Computed values

Q: What does DFT (PBEsol) give for CeTiGe (P4/nmm)?
A: The total spin moment per formula unit is 0.13 μB.

Task: estimate the r2SCAN meta-GGA result for GdTi2Mn3 (#123) (remark: not the ground state; doubtful).
Answer: total spin moment per formula unit 14.75 μB

Task: estimate the DFT (PBEsol) result for NbNi4Sn (#216) (remark: another spin order may be lower).
Answer: total spin moment per formula unit 0.75 μB

Task: estimate the r2SCAN meta-GGA result for V6Ge2B (#189).
Answer: total spin moment per formula unit 0.00 μB

Q: What does optB86b-vdW+U give for K4Mg3NiF12 (Im-3m) (remark: another spin order may be lower)?
A: The total spin moment per formula unit is 2.0 μB.

Task: estimate the r2SCANh result for Cu16Si8TeSe16S7 (Pm).
Answer: total spin moment per formula unit 0.00 μB

Task: estimate the r2SCAN+rVV10 result for Sc2O2Se (#164).
Answer: total spin moment per formula unit 0.00 μB

Q: What does HSE06 hybrid DFT give for TiCrIr6 (#123) (remark: another spin order may be lower)?
A: The total spin moment per formula unit is 1.50 μB.

Q: What does r2SCAN+rVV10 give for NaVP2Se6 (#5)?
A: The total spin moment per formula unit is 2.0 μB.

Q: What does optB86b-vdW give for MgHfPt2Sb2 (#122)?
A: The total spin moment per formula unit is 0.00 μB.

Task: estimate the DFT (PBEsol) result for RuCo (Pm-3m) (remark: another spin order may be lower).
Answer: total spin moment per formula unit 1.56 μB

Task: estimate the r2SCAN meta-GGA result for Se3O4 (R-3).
Answer: total spin moment per formula unit 0.00 μB